At the r²SCAN+rVV10 level, tetragonal RuNi₄Al₅ (space group P4/mmm) shows a unit cell volume (10 atoms) of 120.3 Å³.
According to r2SCAN meta-GGA, CoPd2Te2 (space group Ibam) has a unit cell volume of 366.6 Å³ and a number of formula units Z of 4.
At the r²SCAN+U+rVV10 level, monoclinic CrRe₂O₈ (space group C2/m) shows a unit cell volume of 294.4 Å³, a number of formula units Z of 2 and a volume per atom of 13.38 Å³.
At the DFT (PBEsol) level, trigonal AuAlS₂ (space group P3m1) shows a unit cell volume of 70.84 Å³ and a number of formula units Z of 1.